Q: What does r2SCAN shifted to the HSE06 gap give for Sc$_{2}$CaS$_{4}$ (space group #62)?
A: The calculated onset above band gap is 0.50 eV, the onset of direct absorption at 10 per μm is 3.37 eV, the direct absorption at 589 nm is 0.00 per μm and the efficiency of an ideal solar cell 0.5 μm thick by direct absorption is 6.7 %.

Q: What does r2SCAN+rVV10 shifted to the HSE06 gap give for BaTe$_{2}$ (space group #140)?
A: The calculated onset above band gap is 0.89 eV, the onset of direct absorption at 10 per μm is 2.33 eV, the direct absorption at 589 nm is 1.7 per μm and the efficiency of an ideal solar cell 0.5 μm thick by direct absorption is 10.4 %.

Q: What does r2SCAN+rVV10 shifted to the HSE06 gap give for K$_{2}$Se$_{5}$ (space group #19)?
A: The calculated onset above band gap is 0.13 eV, the onset of direct absorption at 10 per μm is 1.98 eV, the direct absorption at 589 nm is 15 per μm and the efficiency of an ideal solar cell 0.5 μm thick by direct absorption is 26.2 %.

Task: estimate the r2SCAN shifted to the HSE06 gap result for SnSr$_{4}$N$_{4}$ (space group #2).
Answer: calculated onset above band gap 0.27 eV, onset of direct absorption at 10 per μm 2.76 eV, direct absorption at 589 nm 2.1 per μm and efficiency of an ideal solar cell 0.5 μm thick by direct absorption 21.7 %

Q: What does r2SCAN+rVV10 shifted to the HSE06 gap give for Tc$_{2}$VO$_{8}$ (space group #12)?
A: The calculated onset above band gap is 0.23 eV, the onset of direct absorption at 10 per μm is 1.06 eV, the direct absorption at 589 nm is 57 per μm and the efficiency of an ideal solar cell 0.5 μm thick by direct absorption is 21.6 %.

Task: estimate the r2SCAN shifted to the HSE06 gap result for Cd$_{2}$HgO$_{3}$ (space group #166).
Answer: calculated onset above band gap 0.21 eV, onset of direct absorption at 10 per μm 3.38 eV, direct absorption at 589 nm 1.5 per μm and efficiency of an ideal solar cell 0.5 μm thick by direct absorption 21.4 %

Task: estimate the r2SCAN+U shifted to the HSE06 gap result for Sr2MnMoO6 (space group P21/c).
Answer: calculated onset above band gap 0.22 eV, onset of direct absorption at 10 per μm 2.51 eV, direct absorption at 589 nm 0.00 per μm and efficiency of an ideal solar cell 0.5 μm thick by direct absorption 13.1 %

Task: estimate the r2SCAN shifted to the HSE06 gap result for Cd$_{3}$AgPS$_{6}$ (space group #9).
Answer: calculated onset above band gap 0.14 eV, onset of direct absorption at 10 per μm 3.85 eV, direct absorption at 589 nm 0.00 per μm and efficiency of an ideal solar cell 0.5 μm thick by direct absorption 8.2 %

Task: estimate the r2SCAN+rVV10 shifted to the HSE06 gap result for CsCl$_{2}$ (space group #139).
Answer: calculated onset above band gap 0.01 eV, onset of direct absorption at 10 per μm 3.23 eV, direct absorption at 589 nm 0.00 per μm and efficiency of an ideal solar cell 0.5 μm thick by direct absorption 2.7 %

Q: What does r2SCAN+rVV10 shifted to the HSE06 gap give for YCuMnTe3 (space group Cmcm)?
A: The calculated onset above band gap is 0.05 eV, the onset of direct absorption at 10 per μm is 2.09 eV, the direct absorption at 589 nm is 11 per μm and the efficiency of an ideal solar cell 0.5 μm thick by direct absorption is 23.5 %.

Task: estimate the r2SCAN+rVV10 shifted to the HSE06 gap result for PuNpK$_{2}$Te$_{4}$ (space group #10).
Answer: calculated onset above band gap 0.02 eV, onset of direct absorption at 10 per μm 1.92 eV, direct absorption at 589 nm 11 per μm and efficiency of an ideal solar cell 0.5 μm thick by direct absorption 27.9 %

Task: estimate the r2SCAN+rVV10 shifted to the HSE06 gap result for Ca6Sb3As (space group P21/c).
Answer: calculated onset above band gap 0.37 eV, onset of direct absorption at 10 per μm 2.12 eV, direct absorption at 589 nm 8.6 per μm and efficiency of an ideal solar cell 0.5 μm thick by direct absorption 20.5 %

Task: estimate the r2SCAN+rVV10 shifted to the HSE06 gap result for AgBaAs (space group #194).
Answer: calculated onset above band gap 0.03 eV, onset of direct absorption at 10 per μm 1.94 eV, direct absorption at 589 nm 18 per μm and efficiency of an ideal solar cell 0.5 μm thick by direct absorption 22.0 %

Q: What does r2SCAN+rVV10 shifted to the HSE06 gap give for Ag$_{2}$TmDyTe$_{4}$ (space group #35) (remark: 4f levels left out)?
A: The calculated onset above band gap is 0.52 eV, the onset of direct absorption at 10 per μm is 2.54 eV, the direct absorption at 589 nm is 2.6 per μm and the efficiency of an ideal solar cell 0.5 μm thick by direct absorption is 19.2 %.

Task: estimate the r2SCAN+rVV10 shifted to the HSE06 gap result for Al$_{2}$Ag$_{2}$Te$_{3}$Se (space group #5).
Answer: calculated onset above band gap 0.20 eV, onset of direct absorption at 10 per μm 3.14 eV, direct absorption at 589 nm 0.34 per μm and efficiency of an ideal solar cell 0.5 μm thick by direct absorption 16.8 %

Q: What does r2SCAN shifted to the HSE06 gap give for LiMnPaS4 (space group Imma)?
A: The calculated onset above band gap is 0.24 eV, the onset of direct absorption at 10 per μm is 2.55 eV, the direct absorption at 589 nm is 0.058 per μm and the efficiency of an ideal solar cell 0.5 μm thick by direct absorption is 16.1 %.

Task: estimate the r2SCAN+rVV10 shifted to the HSE06 gap result for C$_{24}$H$_{30}$Fe$_{4}$O$_{14}$ (space group #2).
Answer: calculated onset above band gap 0.00 eV, onset of direct absorption at 10 per μm 1.62 eV and efficiency of an ideal solar cell 0.5 μm thick by direct absorption 21.6 %